We ran r2SCAN+U on cubic CaCu$_{3}$Co$_{4}$O$_{12}$ (space group Im$\bar{3}$) and found that its DOS(E$_{F}$) is 0.39 per eV per atom, its γ$_{bare}$ is 18.2 mJ/(mol K²) and its crystallographic density D$_{x}$ is 6.14 g cm⁻³.
We ran r2SCAN on a-W$_{0.75}$Zr$_{0.25}$ (remark: a learned potential made the glass; some cells are partly ordered) and found that its Fermi-level density of states is 0.78 per eV per atom and its unrenormalised electronic heat capacity coefficient is 2.2 ×10⁻⁴ k_B/K per atom.
When a-Cu$_{62}$Y$_{38}$ is calculated with r2SCAN (remark: a learned potential made the glass), the Fermi-level density of states is 0.68 per eV per atom and the unrenormalised electronic heat capacity coefficient is 1.9 ×10⁻⁴ k_B/K per atom.
We ran r2SCAN on a-Pd$_{0.4}$Cu$_{0.3}$P$_{0.2}$Ni$_{0.1}$ (remark: a learned potential made the glass) and found that its Fermi-level density of states is 0.37 per eV per atom and its unrenormalised electronic heat capacity coefficient is 1.06 ×10⁻⁴ k_B/K per atom.
When melt-quenched amorphous N$_{31}$Ti$_{69}$ is calculated with r2SCAN (remark: a learned potential made the glass; some cells are partly ordered), the Fermi-level density of states is 0.71 per eV per atom and the unrenormalised electronic heat capacity coefficient is 2.0 ×10⁻⁴ k_B/K per atom.
We ran r2SCAN on a-Cu$_{59}$Zr$_{41}$ (remark: a learned potential made the glass) and found that its Fermi-level density of states is 0.73 per eV per atom and its unrenormalised electronic heat capacity coefficient is 2.0 ×10⁻⁴ k_B/K per atom.
When amorphous W73Ni27 is calculated with r2SCAN (remark: a learned potential made the glass; some cells are partly ordered), the Fermi-level density of states is 0.77 per eV per atom and the unrenormalised electronic heat capacity coefficient is 2.2 ×10⁻⁴ k_B/K per atom.
When amorphous Ti58Ca24La12W6 is calculated with r2SCAN (remark: a learned potential made the glass; the alloy has partly unmixed), the Fermi-level density of states is 1.2 per eV per atom and the unrenormalised electronic heat capacity coefficient is 3.4 ×10⁻⁴ k_B/K per atom.
When orthorhombic BaSrCu$_{3}$AmO$_{7}$ (space group Pmm2) is calculated with r2SCAN+U, the DOS(E$_{F}$) is 0.38 per eV per atom, the γ$_{bare}$ is 11.6 mJ/(mol K²), the crystallographic density D$_{x}$ is 7.48 g cm⁻³, the formation energy with SOC is -2.038 eV/atom and the density of states at the Fermi level with spin-orbit coupling is 0.36 per eV per atom.
We ran r2SCAN+U on tetragonal WO$_{2}$ (space group P4$_{2}$/mnm) and found that its DOS(E$_{F}$) is 0.05 per eV per atom, its γ$_{bare}$ is 0.36 mJ/(mol K²), its crystallographic density D$_{x}$ is 10.23 g cm⁻³ and its density of states at the Fermi level with spin-orbit coupling is 0.05 per eV per atom. As measured, WO2 (monoclinic, P21/c) has a density of 10.82 g/cm³ (X-ray density).
We ran r2SCAN on a-Cu$_{66}$Ni$_{19}$P$_{15}$ (remark: a learned potential made the glass) and found that its Fermi-level density of states is 0.35 per eV per atom and its unrenormalised electronic heat capacity coefficient is 0.99 ×10⁻⁴ k_B/K per atom.
When amorphous Ni42W35B15P8 is calculated with r2SCAN (remark: a learned potential made the glass), the Fermi-level density of states is 0.61 per eV per atom and the unrenormalised electronic heat capacity coefficient is 1.7 ×10⁻⁴ k_B/K per atom.